Formula  Space group  Theory  Bulk modulus [GPa]
BaCa2LaTe4  P2/m  r2SCAN+rVV10  43
orthorhombic YPt<sub>5</sub>Ga<sub>2</sub>  Immm, orthorhombic  r2SCAN meta-GGA  178
PdAu3Al  C2/m  r2SCAN meta-GGA  145
tetragonal La<sub>2</sub>MgGe  P4/mmm, tetragonal  r2SCAN meta-GGA  49
monoclinic TaMoO<sub>5</sub>  C2/c, monoclinic  r2SCAN+U  206
trigonal CdSb<sub>2</sub>O<sub>6</sub>  P321, trigonal  r2SCAN meta-GGA  158
orthorhombic HfIrCu  Cmcm, orthorhombic  r2SCAN meta-GGA  196
monoclinic Lu<sub>4</sub>N<sub>2</sub>S<sub>2</sub>Se  C2/m, monoclinic  PET-OMat-S (machine-learned potential)  81
Ca3Zn4Al7  C2/m  r2SCAN meta-GGA  66
tetragonal ZrPdAg  P4/nmm, tetragonal  DFT (PBEsol)  133
rhombohedral CoZr<sub>3</sub>S<sub>6</sub>  R-3, rhombohedral  r2SCAN meta-GGA  68
BaPd2SnBi  P21/m  r2SCAN+rVV10  76